crystal & space group & method & mean atomic volume [A^3/atom] \\
\hline
Pb4ZnTiNb2O12 & Pm & DFT (r2SCAN) & 13.6 \\